DFT results

r²SCAN run on Zr2TiSnO8 (space group Pmma) finished: unit-cell volume = 290.3 Å³, number of atoms in the cell = 24
optB88-vdW run on inverse Heusler Fe2CoGa finished: unit-cell volume (16 atoms) = 186.6 Å³
HSE run on ZrCo3Ge2Si2 (space group Pm) (remark: doubtful: it relaxed to a cell whose proportions differ from the given one's by over 8%) finished: unit-cell volume (Z = 1) = 108.6 Å³, volume per atom = 13.57 Å³
GGA-PBE run on Ni2GeSi (space group P21/m) finished: unit-cell volume = 104.5 Å³, number of formula units Z = 2
WC run on NaZnSb (space group P4/nmm) finished: unit-cell volume (6 atoms) = 142.4 Å³
r²SCAN run on Li2Mg2Ga5Al (space group R3m) finished: unit-cell volume (hexagonal axes, 30 atoms) = 511.8 Å³
r²SCAN run on LiNd2O3 (space group Pmmn) finished: unit-cell volume = 175.0 Å³, number of atoms in the cell = 12
r2SCAN+U run on Ba2Ni(OH)6 (space group P21/c) finished: unit-cell volume = 316.5 Å³, number of formula units Z = 2
r²SCAN run on Ba2GeO4 (space group I4/mmm) finished: unit-cell volume (Z = 2) = 208.0 Å³
r²SCAN run on rock-salt LiCl (space group Fm-3m) finished: unit-cell volume = 133.4 Å³, number of formula units Z = 4
r²SCAN run on BaLaCuS3 (space group Cmcm) finished: unit-cell volume = 605.0 Å³, number of atoms in the cell = 24
GGA-PBEsol run on TiO2 (space group Fd-3m) finished: unit-cell volume = 579.8 Å³, number of formula units Z = 8
r2SCAN+rVV10 run on TlAgHfSe3 (space group P21/m) finished: unit-cell volume (12 atoms) = 299.8 Å³, volume per atom = 24.98 Å³
LDA run on Zn2Sn2BiP2As (space group C2) finished: unit-cell volume = 395.2 Å³, number of atoms in the cell = 16
GGA-PBEsol run on Pd3PtAs8 (space group R-3) finished: unit-cell volume (hexagonal axes) = 644.1 Å³, number of atoms in the cell = 36, volume per atom = 17.89 Å³
PET-MAD-S 1.6 (machine-learned potential) run on CuGaAsF (space group I212121) finished: unit-cell volume = 323.4 Å³, number of atoms in the cell = 16
r2SCAN+D3(BJ)-ATM run on SrMgO4 (space group C2) finished: unit-cell volume (12 atoms) = 145.6 Å³
LDA run on CdSiSb2 (space group P3m1) finished: unit-cell volume (Z = 1) = 118.6 Å³
r²SCAN run on Au3Hg (space group R-3m) finished: unit-cell volume (hexagonal axes) = 223.1 Å³, number of formula units Z = 3, volume per atom = 18.59 Å³
r²SCAN run on Sc8CuAg2 (space group C2/m) finished: unit-cell volume (Z = 2) = 477.0 Å³
HSE run on V3Rh (space group Pm-3n) finished: unit-cell volume = 105.2 Å³, number of formula units Z = 2
r2SCAN+rVV10 run on BaAcAlTe4 (space group P21/m) finished: unit-cell volume (Z = 2) = 511.1 Å³
r2SCAN+U run on FeSiO4 (space group I-4) finished: unit-cell volume (Z = 2) = 172.9 Å³
revPBE run on Sr2TiHfO6 (space group P4/mmm) finished: unit-cell volume = 134.6 Å³, number of atoms in the cell = 10